Simulation summary

compound, space group, system, theory, remark, result
non-crystalline Fe77B23, -, -, r²SCAN, a learned potential made the glass; this method failed its lab check, phononic thermal conductivity kph at 300 K 0.96 W m-1 K-1
BaNd2BeO5, "P21/c, #14", -, r²SCAN, 4f levels left out, computed direct gap Eg^dir 4.45 eV
Y5Sn3S, "P63/mcm, #193", -, r²SCAN, -, Im ε_inter at ħω = 0.5 eV 29; Im ε_inter at ħω = 0.75 eV 25; Im ε_inter at ħω = 1 eV 25; Im ε_inter at ħω = 1.25 eV 19; Im ε_inter at ħω = 1.5 eV 13; Im ε_inter at ħω = 2 eV 17
B5N3As2, "Imm2, #44", in the B5N3P2 lattice, TASK, -, electronic density of states near the Fermi level (within about 0.2 eV) 0.029 states/eV per atom
Ba2CuTaO6, Fm-3m, -, HSE06, -, computed direct gap Eg^dir 2.09 eV; computed band-gap energy (incl. SOC) 1.97 eV
Ag8Au2Sn, "C2/m, #12", -, r²SCAN, -, ρλ along the worst axis 13.7 ×10⁻¹⁶ Ω m²
CdSiTeO6, "P312, #149", -, r²SCAN, -, cell volume per atom 11.4 Å³ per atom
BiScTe3, R3m, "Mg on Sc's site, in the growth that favours it most", r2SCAN+rVV10 with HSE06 band edges, -, formation energy (EF = Eg/2) -0.12 eV
Ca2Ni3RhSn4, "P-4m2, #115", -, r²SCAN, -, N_3d(EF) of Ca in states/(eV·Ca atom) 0.34; N_3d(EF) of Ni in states/(eV·Ni atom) 0.47; N_4d(EF) of Rh in states/(eV·Rh atom) 0.59; N_5s(EF) of Sn in states/(eV·Sn atom) 0.034; N_5p(EF) of Sn in states/(eV·Sn atom) 0.40
BaPt4Al6, "P-6m2, #187", -, r²SCAN, -, color coordinate L* 80; CIE 1976 a* coordinate 1; CIE b* 6; colour coordinate C* (CIELAB) 6
Tb3FeGaS7, P63, -, r²SCAN, -, electron occupation of the 3p subshell per sulfur atom 4.7; occupied S 3p band center relative to the valence band maximum -3.28 eV
Zn3BeTe4, "P-43m, #215", "temperature: 300, grain: 20", GGA-PBEsol, -, κL along the c axis at 300 K from the phonon BTE with PBEsol 16.45 W m-1 K-1